Calculated properties

1. Ni3(BO3)2 (Pnnm, #58): r2SCAN+rVV10 conventional cell volume (Z = 2) 196.9 Å³
2. Mo2PtNi (Cmmm, #65): PBEsol cell volume V 111.5 Å³, number of formula units Z 2, volume per atom 13.94 Å³
3. alpha-Sr2P2O7: r2SCAN+rVV10 cell volume V 625.2 Å³, number of atoms in the cell 44, volume per atom 14.21 Å³
4. CuCN2 (P63/mmc): PET-OMat-S (machine-learned potential) cell volume 82.74 Å³, number of atoms in the cell 8
5. RbSnTe2S (P-1, #2): PET-MAD-S 1.6 (machine-learned potential) unit cell volume (10 atoms) 373.0 Å³
6. MnNi5 (P2/m, #10): PET-OMat-S (machine-learned potential) cell volume (Z = 1) 66.63 Å³, volume per atom 11.11 Å³
7. HfSi2C2Sn (Imm2, #44): PBEsol unit cell volume 175.9 Å³, number of atoms in the cell 12
8. NbW2 (P-3m1): r2SCAN conventional cell volume 51.29 Å³, number of atoms in the cell 3
9. CoNi3Pt2 (C2/m): r2SCAN unit cell volume 300.2 Å³, number of atoms in the cell 24, volume per atom 12.51 Å³
10. MoV3O8 (Cm, #8): LDA unit cell volume (24 atoms) 263.5 Å³
11. Mn10B4GaGe (I422, #97): PBEsol cell volume V (32 atoms) 317.6 Å³, volume per atom 9.925 Å³
12. MnO (R-3m, #166): PBE volume of the conventional unit cell (hexagonal axes) 65.30 Å³, number of formula units Z 3, volume per atom 10.88 Å³